DFT results

crystal & space group & functional & lattice parameter a [Å] & cell length c [Å] \\
\hline
Ti$_6$Ga$_2$As & #189 & DFT (r2SCAN) & 7.022 & 3.450 \\